{"compound": "NaYSTe", "space_group": "R3m", "method": "N12-SX", "computed E_gap [eV]": 1.9}
{"compound": "FeSi-type ZrSb", "method": "PET-OMat-S (machine-learned potential)", "Hill-averaged shear modulus GH [GPa]": 50.12, "Young's modulus (Voigt–Reuss–Hill average) [GPa]": 129.1, "second-order elastic constant C11 [GPa]": 195.4, "second-order elastic constant C12 [GPa]": 54.29, "second-order elastic constant C44 [GPa]": 39.75, "VRH Poisson's ratio": 0.288}
{"compound": "GaLa3", "space_group": "Pm-3m", "method": "DFT-r2SCAN", "density of states at the Fermi level [per eV per atom]": 1.44}
{"compound": "La3MnAl3Sn2", "space_group": "P-62m", "method": "DFT-r2SCAN", "N_5d(EF) of La in states/(eV·La atom)": 0.64, "N_4f(EF) of La in states/(eV·La atom)": 0.066, "N_3d(EF) of Mn in states/(eV·Mn atom)": 0.70, "N_3p(EF) of Al in states/(eV·Al atom)": 0.17, "N_5s(EF) of Sn in states/(eV·Sn atom)": 0.014, "N_5p(EF) of Sn in states/(eV·Sn atom)": 0.21}
{"compound": "ScNi4As2", "space_group": "P42/mnm", "system": "(001) surface, 3.7 Å film", "method": "PBEsol+DMFT", "long-time d-shell moment in the paramagnet (maximum over sites) [Bohr magnetons]": 0.167, "largest instantaneous d-shell moment m_inst [Bohr magnetons]": 1.005, "quasiparticle mass enhancement factor m*/mb": 1.657}
{"compound": "Ir4NiFe5", "space_group": "P4/mmm", "method": "DFT-r2SCAN", "DOS at EF with SOC [per eV per atom]": 0.38, "atomisation energy per atom including spin-orbit effects [eV per atom]": 5.46}
{"compound": "GaNiCo2", "space_group": "F-43m", "method": "PBEsol+DMFT", "long-time d-shell moment in the paramagnet (maximum over sites) [Bohr magnetons]": 1.731, "largest instantaneous d-shell moment m_inst [Bohr magnetons]": 1.916}
{"compound": "NiPt4", "space_group": "I4/m", "system": "(101) surface, ending in half a plane of Ni over Pt", "method": "DFT-r2SCAN", "γ_surf [J m-2]": 1.9}
{"compound": "TaCaF7", "space_group": "P21/m", "method": "r²SCAN shifted to the HSE06 gap", "direct absorption onset at α = 1 μm⁻¹ [eV]": 7.90, "computed optical absorption onset relative to Eg [eV]": 0.11, "direct absorption onset at α = 10 μm⁻¹ [eV]": 8.26, "α at 589 nm (direct transitions only) [per μm]": 0.00, "photovoltaic efficiency limit of a 0.5 μm film from direct optical transitions [%]": 0.0}
{"compound": "Ga10NiCoSc2", "space_group": "P4/mmm", "method": "DFT-r2SCAN", "principal EFG component Vzz at the Sc site [×10²¹ V/m²]": -0.66, "asymmetry parameter of the electric field gradient at Sc": 0.00, "size of the Sc NMR quadrupolar coupling CQ [MHz]": 3.50, "position of the highest-frequency peak in the scandium NQR spectrum [MHz]": 0.750, "principal EFG component Vzz at the Ni site [×10²¹ V/m²]": -0.75, "asymmetry parameter of the electric field gradient at Ni": 0.00}
{"compound": "DyTeI", "space_group": "Pmmn", "method": "r²SCAN+rVV10", "dNN(Dy–I) [angstrom]": 3.03, "dNN(Dy–Te) [angstrom]": 3.04}
{"compound": "Fe2Lu2O3Se2", "space_group": "I4/mmm", "method": "PBEsol+DMFT", "long-time d-shell moment in the paramagnet (maximum over sites) [Bohr magnetons]": 3.709, "largest instantaneous d-shell moment m_inst [Bohr magnetons]": 3.752}
{"compound": "Be4NaP3", "space_group": "R-3m", "method": "DFT-PBEsol", "Debye temperature derived from elastic moduli [K]": 652.1}
{"compound": "AgYTe2", "space_group": "P-3m1", "method": "DFT-r2SCAN", "reciprocal of the direction-averaged inverse hole effective mass [mₑ]": 0.256}
{"compound": "KFeSeS", "space_group": "C2", "method": "r²SCAN+rVV10", "magnetic moment per atom [μB per atom]": 0.0}
{"compound": "Y2CoInC", "space_group": "P4/mmm", "method": "DFT-r2SCAN", "C11 [GPa]": 184, "C12 [GPa]": 27.1, "C13 [GPa]": 52.5, "C33 [GPa]": 238, "C44 [GPa]": 60.0, "C66 [GPa]": 25.3}
{"compound": "non-crystalline Si0.56Mg0.35K0.09O1.515", "method": "r²SCAN+rVV10", "remark": "a learned potential made the glass", "density ρ [g/cm3]": 2.513, "tensile modulus [GPa]": 69.309, "average cation coordination": 4.542, "average distance between bonded atoms [angstrom]": 1.955, "energy of formation [eV per atom]": -2.936}
{"compound": "full-Heusler HfNi2Sn", "space_group": "Fm-3m", "system": "(110) surface, 6.6 Å film", "method": "DFT-r2SCAN", "work function [eV]": 4.2}
{"compound": "C24H26N4O4", "space_group": "P-1", "method": "r²SCAN+rVV10 shifted to the HSE06 gap", "computed optical absorption onset relative to Eg [eV]": 0.03, "direct absorption onset at α = 10 μm⁻¹ [eV]": 3.34, "α at 589 nm (direct transitions only) [per μm]": 0.00, "photovoltaic efficiency limit of a 0.5 μm film from direct optical transitions [%]": 1.2}
{"compound": "AlInSb2", "space_group": "I-42d", "system": "vacancy on the Sb sublattice (VSb), under the most favorable growth conditions for the defect", "method": "r²SCAN+rVV10 with HSE06 band edges", "remark": "further charges may be stable", "energy of defect formation with the Fermi level at the gap centre [eV]": 2.54}
{"compound": "two-layer pseudowollastonite (CaSiO3)", "space_group": "C2/c", "method": "DFT-r2SCAN", "percent change in lattice parameter a per 1% change in volume": 0.41, "per cent change in b-axis length for a unit-cell volume change of 1 per cent": 0.44, "Δc/c (%) per 1% ΔV/V": 0.18}
{"compound": "V2FeAg3O8", "space_group": "C2/c", "method": "r²SCAN+U", "magnetic moment per atom [μB per atom]": 0.0}
{"compound": "CuNaO", "space_group": "I4/mmm", "method": "DFT-r2SCAN", "compression modulus [GPa]": 52}
{"compound": "SrTiN2(001) [P4/nmm] covered by V2AlC(10-10) [P63/mmc]", "method": "r²SCAN+rVV10", "smallest cross-interface atomic separation [angstrom]": 1.89, "interfacial dipole [eV]": 2.96}
{"compound": "Sr2Au3In4Bi", "space_group": "P-4m2", "method": "DFT-r2SCAN", "principal EFG component Vzz at the Sr site [×10²¹ V/m²]": 2.96, "asymmetry parameter of the electric field gradient at Sr": 0.59, "size of the Sr NMR quadrupolar coupling CQ [MHz]": 21.8, "position of the highest-frequency peak in the strontium NQR spectrum [MHz]": 3.53, "principal EFG component Vzz at the Bi site [×10²¹ V/m²]": -36.6, "asymmetry parameter of the electric field gradient at Bi": 0.00}
{"compound": "Hg2TeO4", "space_group": "C2/c", "method": "r²SCAN+rVV10 shifted to the HSE06 gap", "computed optical absorption onset relative to Eg [eV]": 0.14, "direct absorption onset at α = 10 μm⁻¹ [eV]": 3.66, "α at 589 nm (direct transitions only) [per μm]": 0.00, "photovoltaic efficiency limit of a 0.5 μm film from direct optical transitions [%]": 7.1}
{"compound": "Ba2MgGa2P4", "space_group": "C2/m", "system": "Fe on Mg's site", "method": "r²SCAN with HSE06 band edges", "zero-phonon line energy E_ZPL for capture of an electron by the defect with charge +3 [eV]": 0.62, "lattice reorganization energy λ (e⁻ capture, initial q = +3) [eV]": 0.31, "average phonon energy ⟨ħω⟩ for electron trapping at a defect of charge +3 [meV]": 32, "lower bound on the Huang–Rhys factor S for electron capture in charge state +3": 9.5, "classical barrier for electron capture by multiphonon emission at a center of charge +3 [eV]": 0.08, "emission peak energy for radiative electron capture in charge state +3 [eV]": 0.32}
{"compound": "triclinic CaGe2O5", "system": "neutral vacancy on the Ge sublattice (VGe), under Ge-rich conditions, 2i site with fractional coordinates 0.31, 0.68, 0.74", "method": "DFT-r2SCAN", "change in total magnetization [Bohr magnetons]": 0.0}
{"compound": "Sc2ZnS4 thiospinel", "method": "Boltzmann equation in r²SCAN", "proportion of κL due to wave-like phonon tunnelling at 300 K (Boltzmann equation, r2SCAN) [%]": 3.75, "max/min LTC anisotropy at 300 K (DFT-r2SCAN + BTE)": 1.00, "smallest principal value of the lattice thermal conductivity tensor at 300 K calculated with the r²SCAN functional [W/(m K)]": 9.00, "average phonon linewidth-to-frequency ratio at 300 K from the Boltzmann transport equation with r2SCAN [%]": 1.52, "directionally averaged lattice thermal conductivity κL at 300 K from the r2SCAN phonon BTE [W/(m K)]": 9.05}
{"compound": "PdBaTe", "space_group": "P63/mmc", "system": "Y replacing Ba (YBa), substitution level 1/8", "method": "DFT-HSE06", "substitution energy E_sub [eV]": 1.7}
{"compound": "Th2CCl3", "space_group": "C2/m", "method": "r²SCAN+rVV10", "m*h,b [mₑ]": 0.81}
{"compound": "hexagonal Mn3Ge", "space_group": "P63/mmc", "system": "dilute-limit Bi incorporation", "method": "DFT-r2SCAN", "remark": "it replaces Ge; with a chemical potential of -0.48 eV for the replaced atom", "solution energy relative to the elemental solute [eV]": 1.43}